melilite-type ZnBa2Ge2O7, H in an interstitial position (H_i) / r2SCAN with HSE06 band edges / transition level above valence band (+1/-1) 3.59 eV / transition level below conduction band (+1/-1) 1.45 eV
SnIn3Ag3S8 (space group R-3m, no. 166) / DFT (r2SCAN) / field gradient Vzz (Ag) 1.38 ×10²¹ V/m² / field gradient's asymmetry (Ag) 0.17 / field gradient Vzz (In) -2.69 ×10²¹ V/m² / field gradient's asymmetry (In) 0.78 / quadrupole coupling size (In) 50.2 MHz / highest NQR line (In) 7.94 MHz
K3Mg2Cl7 (space group I4/mmm) / DFT (r2SCAN) / density 2.20 g/cm³ / energy above competing phases 12 meV/atom / cohesive energy 3.47 eV/atom
MoSnN2 (space group Pmn2_1, no. 31) / r2SCAN+rVV10 / density 7.32 g/cm³ / energy above competing phases 104 meV/atom / cohesive energy 5.03 eV/atom / states at Fermi level 0.23 per eV per atom
La6Cu2SiGeSe14 (space group P3), -3.6% uniaxial strain along [1-100], other dimensions held / DFT (r2SCAN) / lowest optical phonon at the zone centre (negative if imaginary) 42.12 cm⁻¹
Sb3Te (space group Cmcm, no. 63) / r2SCAN+rVV10 / field gradient Vzz (Te) 13.5 ×10²¹ V/m² / field gradient's asymmetry (Te) 0.08
YZnAl2 (space group Cmcm) / DFT (r2SCAN) / interband ε2 (0.5 eV) 59 / interband ε2 (0.75 eV) 39 / interband ε2 (1 eV) 31 / interband ε2 (1.25 eV) 31 / interband ε2 (1.5 eV) 31 / interband ε2 (2 eV) 27
Co8Fe2WNb (space group P-4m2, no. 115), 2/2 superlattice / hybrid DFT (HSE06) (remark: doubtful: it includes the strain energy of another functional's geometry) / formation energy 0.1 eV/atom